Simulation summary

Crystal & Symmetry & Theory & Result \\
\hline
NaYI₄ & P2/m & vdW-DF-cx & formation energy -1.37 eV per atom \\
NaAuSe & I4/m & DFT (r2SCAN) & density 5.58 g/cm³; cohesive energy 3.03 eV/atom \\
BaLaCrTcO₆ & F4̄3m & DFT (r2SCAN) & density 6.99 g/cm³; energy above competing phases 62 meV/atom; cohesive energy 6.01 eV/atom \\
BiI3 & Pnma & r2SCAN+D4, averaged at 300 K & mean hole mass 2.12 mₑ \\